Computed values

Cs2H2FBr3 (space group Fmm2) | LDA (remark: doubtful) | hole mass (harmonic mean over directions): 0.862 m_e